First-principles data

HfZrO4 [Pm]; QSGW; calculated energy band gap 6.28 eV
PaY2Tl3S6 [C2/m]; HSE06 hybrid DFT; calculated energy band gap 0.00 eV
ZnN2O6 [Pa-3], -1.6% uniaxial strain parallel to [110]; DFT-LDA; calculated energy band gap 3.28 eV
ZnMgSe2 [P-4m2], periodic 3/3 multilayer; r2SCAN meta-GGA; calculated energy band gap 2.38 eV
Pd3MnO6 [P2/m]; r²SCAN+U; calculated energy band gap 0.00 eV
MoRuSr2O8 [I-4]; r2SCAN meta-GGA; calculated energy band gap 1.16 eV
Al3RhIr2 [Cmmm], under biaxial strain of +1% in the (001) plane; TPSS; calculated energy band gap 0.00 eV
ZnSe [P42/mnm]; HSE12; calculated energy band gap 2.84 eV; vs observed: ZnSe (F-43m): band gap = 2.6 eV (0 K)
delafossite GaAgO2 [R-3m]; HSE06 hybrid DFT; calculated energy band gap 2.02 eV; vs observed: band gap = 2.4 eV (α)
N2H5BF4 [C2/c]; HSE06 hybrid DFT; calculated energy band gap 8.29 eV
Al3In5Te12 [P1]; HSE06 hybrid DFT; calculated energy band gap 1.49 eV
WCuS4 [P2/c], at p = 6 GPa; HISS+SOC; calculated energy band gap 0.00 eV
CaLaAuTe3 [P21/m]; HSE06 hybrid DFT; calculated energy band gap 0.88 eV
OsK3H7 [Fmm2]; HSE06 hybrid DFT; calculated energy band gap 4.03 eV
RhY6Te5 [C2/m]; r²SCAN+rVV10; calculated energy band gap 0.00 eV
AgPd2Ni3 [P-1]; r2SCAN meta-GGA; calculated energy band gap 0.00 eV
Y3NiSn3Ge2 [P-62m]; r2SCAN meta-GGA; calculated energy band gap 0.00 eV
CaCuMgF6 [P-31c]; HSE06 hybrid DFT; calculated energy band gap 4.45 eV
Zn4Cd3Se7 [R3m], under biaxial strain of -2% in the (0001) plane; HSE06 hybrid DFT; calculated energy band gap 1.66 eV
TiPSe(100) [Immm], 10.0 Å slab; HSE06 hybrid DFT; calculated energy band gap 0.00 eV
In3GaAs3P [P4/mmm], +1.2% biaxial strain in the (001) plane; DFT-LDA; calculated energy band gap 0.00 eV
HfTa3SiB3O16 [P-4m2]; HSE06 hybrid DFT; calculated energy band gap 5.21 eV
Na5AuSb2 [R-3m]; HSE06 hybrid DFT; calculated energy band gap 0.68 eV
SbSe [P-3m1]; vdW-DF-cx; calculated energy band gap 0.00 eV